DFT-r2SCAN run on V6Fe5Ru in Immm finished: unit cell volume = 303.6 Å³, number of formula units Z = 2